SnV3O8 (Cm) | r²SCAN+U and HSE06 | elastic modulus c11: 278 GPa | elastic modulus c12: 103 GPa | elastic modulus c13: 101 GPa | elastic modulus c22: 304 GPa | elastic modulus c23: 97.8 GPa | elastic modulus c33: 296 GPa
V5CrO12 (C2, no. 5) | r²SCAN+U | elastic modulus c11: 133 GPa | elastic modulus c12: 75.4 GPa | elastic modulus c13: 40.7 GPa | elastic modulus c22: 149 GPa | elastic modulus c23: 45.9 GPa | elastic modulus c33: 120 GPa
Ni9Ti2Sc (P4/mmm, no. 123) | r2SCAN | elastic modulus c11: 271 GPa | elastic modulus c12: 158 GPa | elastic modulus c13: 153 GPa | elastic modulus c33: 276 GPa | elastic modulus c44: 124 GPa | elastic modulus c66: 127 GPa
Te2Se (P63/mmc, no. 194) | r²SCAN+rVV10 | elastic modulus c11: 71.4 GPa | elastic modulus c12: 41.1 GPa | elastic modulus c13: 54.0 GPa | elastic modulus c33: 115 GPa | elastic modulus c44: 49.9 GPa